DFT results

GaRh6Nb in P4/mmm, #123 by r²SCAN -> cell volume V 113.3 Å³, number of atoms in the cell 8
Mg4SnSe2STe2 in Pm by PBEsol -> cell volume V 461.2 Å³, number of atoms in the cell 20, volume per atom 23.06 Å³